DFT results

At the PBEsol+DMFT level, CuPtCo$_{2}$O$_{4}$ (P2/c) (P = 4 GPa) shows a Sommerfeld coefficient of 3.840 mJ/(mol K²).

According to PBEsol+DMFT, Sn$_{2}$TiTe$_{2}$Se$_{4}$ (C2/m) ((001) biaxial strain, ε = -1%) has a Sommerfeld coefficient of 9.153 mJ/(mol K²).

According to PBEsol+DMFT, PdCo$_{2}$Pt$_{5}$Ni$_{2}$ (P2/m) (+2% strain applied along the [100] axis) has a Sommerfeld coefficient of 129.5 mJ/(mol K²).

At the PBEsol+DMFT level, Ca$_{2}$RuRhN$_{2}$ (Pmmm) shows a Sommerfeld coefficient of 9.552 mJ/(mol K²).